{"formula": "CrRuP", "sg": "Pnma", "xc": "DFT-r2SCAN", "elastic stiffness constant C44 [GPa]": 113, "elastic stiffness constant C55 [GPa]": 127, "elastic stiffness constant C66 [GPa]": 103}